At the GGA-PBEsol level, Hf4SnC3 (space group P63/mmc, No. 194) shows a volume per atom of 14.6 Å³ per atom.
At the r²SCAN level, the neutral silicon vacancy (site 7 of 8) in SnSi8C (space group Cm, No. 8) (30-atom host supercell) shows an electronic DOS in a window of about ±0.4 eV centered on the Fermi energy of 0.284 states/eV per atom.
According to r²SCAN, BiRhF6 (space group R-3) has a r2SCAN gap without SOC of 2.04 eV.
According to r²SCAN, Sc on Ga's site next to interstitial Be in wurtzite GaN (space group P63mc) (remark: at or just beyond a band edge in HSE06) has a charge-state transition level (2+/+) referenced to the VBM of 2.69 eV.
According to r²SCAN, Mn4NiAl5 (space group P4/mmm, No. 123) has a volume per atom of 13.4 Å³ per atom.
According to r2SCAN+rVV10, P63/mmc Mg(0001) on P63/mmc Co(10-10), fit 4 has a work of separation per unit area of 2.58 J m⁻², a d_min (film–substrate) of 2.50 Å and a contact potential difference of -1.02 eV.
According to r²SCAN, Ca2Pt4SnGe3 (space group P-4m2) has a spectral extent of optical hyperbolicity of 0.00 eV and a mean imaginary part of the interband dielectric function from 800 to 2500 nm of 36.
According to r²SCAN, SrScIr4 (space group F-43m, No. 216) has an enthalpy of formation of -0.50 eV atom⁻¹.
At the MACE-MPA-0 (machine-learned potential) level, Ti2Ag (space group I4/mmm) shows a min. optical phonon freq. at Γ (imag. as negative) of 112.9 cm-1.
According to r²SCAN, a (001)-oriented MgAl2Ti3O10 surface (space group P-1, No. 2) has an E_surf of 1.25 J m⁻².
At the r2SCAN with HSE06 band edges level, Cu on La's site in LaCuTeS (space group P21/c) (in the growth that favours it most) (remark: further charges may be stable) shows a formation energy for E_F in the middle of the band gap of 1.05 eV.
According to r2SCAN+U, Y2NiGeO6 (space group P21/c) has an average QTAIM atomic volume of Y of 11.9 Å3, an average QTAIM atomic volume of Ni of 8.6 Å3, an average QTAIM atomic volume of Ge of 6.0 Å3 and an average QTAIM atomic volume of O of 11.8 Å3.
At the r²SCAN level, La2PtZn4Ga3 (space group P-4m2) shows a La 5d orbital occupancy per atom of 2.4, a centre of gravity of the occupied La 5d states with respect to the Fermi energy of -2.35 eV, a La 4f orbital occupancy per atom of 0.2, a centre of gravity of the occupied La 4f states with respect to the Fermi energy of -1.65 eV, a Pt 5d orbital occupancy per atom of 9.2 and a centre of gravity of the occupied Pt 5d states with respect to the Fermi energy of -3.13 eV.
According to r2SCAN+rVV10, CaLaY2Te4 (space group P2/m, No. 10) has a shear modulus of 29.5 GPa, an E of 75.8 GPa, a Poisson's ratio of 0.29, a volumetric mass density of 5.86 g/cm³, a hydrostatic bulk modulus of 59.2 GPa and a universal anisotropy index (5G_V/G_R + K_V/K_R − 6) of 3.1.
At the r²SCAN level, osmium-189 Mössbauer spectra of Ca2PbOsO6 (space group R3, No. 146) shows an Os isomer shift relative to a ¹⁸⁹Ir source of -0.77 mm/s.
At the r²SCAN level, beta-BaMo2TeO9 (remark: signs depend on the cell's orientation) shows a r12 (ionic) of 6.21 pm/V, a r32 (ionic) of 5.32 pm/V, a r22 (ionic) of 4.55 pm/V, a r61 (ionic) of 4.52 pm/V, a r52 (ionic) of -2.29 pm/V and a r43 (ionic) of 1.32 pm/V.
At the r²SCAN level, CdAl4P4Se (space group R3m, No. 160) shows an effective mass of electrons in the (001) plane of 0.33 m₀ and an electron effective mass along c of 0.52 m₀.
According to r²SCAN, BaMgHF3 (space group Cmcm, No. 63) has a hole effective mass along the c axis of 0.73 m₀, an a-axis hole effective mass of 5.2 m₀ and a hole effective mass along the b axis of 14 m₀.
At the r²SCAN level, Nb2Rh9Pd (space group P4/mmm, No. 123) shows a ħω_p (intraband, unscreened) of 5.07 eV, a minimum principal-axis bare plasma energy ħω_p,min of 4.19 eV, a lowest bulk plasmon energy of 9.47 eV, a −Re(ε)/Im(ε) at a wavelength of 633 nm of 0.19, a solar absorptance α_s (opaque) of 29 % and a T_lum (film thickness 10 nm) of 9 %.
At the TASK level, TiCo3 (space group I4/mmm, No. 139) (remark: doubtful) shows a magnetic moment of 0.86 μ_B/atom.
According to r²SCAN, ZrMo2O8 (space group C2/c, No. 15) has a Zr 4d orbital occupancy per atom of 1.6, a VBM-referenced center of mass of the occupied Zr 4d partial DOS of -3.16 eV, a Mo 4d orbital occupancy per atom of 3.3, a VBM-referenced center of mass of the occupied Mo 4d partial DOS of -3.79 eV, an O 2p orbital occupancy per atom of 4.7 and a VBM-referenced center of mass of the occupied O 2p partial DOS of -2.14 eV.
According to r²SCAN, AgBi3O2(PO4)2 (space group P1, No. 1) has a single-crystal elastic constant C11 of 92.8 GPa, a single-crystal elastic constant C12 of 36.9 GPa, a single-crystal elastic constant C13 of 44.1 GPa, a single-crystal elastic constant C22 of 132 GPa, a single-crystal elastic constant C23 of 31.1 GPa and a single-crystal elastic constant C33 of 122 GPa.
At the r²SCAN level, a (111)-oriented Fe14AlGe surface (space group Cmmm, No. 65) shows an E_surf of 2.25 J m⁻².
At the r²SCAN level, RbC4O2N2H3S (space group C2/m, No. 12) shows a hull distance of 78 meV/atom, a cohesion energy of 4.93 eV atom⁻¹ and a volumetric mass density of 2.25 g/cm³.